{"formula": "monoclinic Ag6Zn5Sn", "sg": "P2/m, #10", "xc": "r2SCAN", "interband ε_2 at 3 eV": 9.0, "interband ε_2 at 5 eV": 3.1}
{"formula": "Ba2Au2Bi3", "sg": "C2/m", "xc": "r2SCAN+rVV10", "interband ε_2 at 0.5 eV": 40, "interband ε_2 at 0.75 eV": 37, "interband ε_2 at 1 eV": 29, "interband ε_2 at 1.25 eV": 28, "interband ε_2 at 1.5 eV": 28, "interband ε_2 at 2 eV": 19}
{"formula": "orthorhombic Th2Hg3Sn3", "sg": "Pmmm, #47", "xc": "r2SCAN", "interband ε_2 at 3 eV": 9.6, "interband ε_2 at 5 eV": 8.4}
{"formula": "tetragonal Ti2Ni3PdAl2", "sg": "P-4m2, #115", "xc": "r2SCAN", "interband ε_2 at 0.5 eV": 41, "interband ε_2 at 0.75 eV": 42, "interband ε_2 at 1 eV": 26, "interband ε_2 at 1.25 eV": 14, "interband ε_2 at 1.5 eV": 13, "interband ε_2 at 2 eV": 16}
{"formula": "rhombohedral V2AlC (vanadium aluminum carbide)", "sg": "R3m, #160", "xc": "r2SCAN", "interband ε_2 at 3 eV": 16, "interband ε_2 at 5 eV": 14}
{"formula": "rhombohedral Hf2Mn3Ge", "sg": "R-3m, #166", "xc": "r2SCAN", "interband ε_2 at 3 eV": 14, "interband ε_2 at 5 eV": 10}
{"formula": "Mn2Co4Zn2C", "sg": "I4/mmm", "xc": "r2SCAN", "interband ε_2 at 0.5 eV": 44, "interband ε_2 at 0.75 eV": 26, "interband ε_2 at 1 eV": 27, "interband ε_2 at 1.25 eV": 39, "interband ε_2 at 1.5 eV": 29, "interband ε_2 at 2 eV": 22}
{"formula": "rhombohedral Y2NbRh3", "sg": "R-3m, #166", "xc": "r2SCAN", "interband ε_2 at 0.5 eV": 44, "interband ε_2 at 0.75 eV": 31, "interband ε_2 at 1 eV": 28, "interband ε_2 at 1.25 eV": 27, "interband ε_2 at 1.5 eV": 27, "interband ε_2 at 2 eV": 23}
{"formula": "orthorhombic MgRuIn", "sg": "Cmcm, #63", "xc": "r2SCAN", "interband ε_2 at 0.5 eV": 29, "interband ε_2 at 0.75 eV": 23, "interband ε_2 at 1 eV": 14, "interband ε_2 at 1.25 eV": 14, "interband ε_2 at 1.5 eV": 16, "interband ε_2 at 2 eV": 18}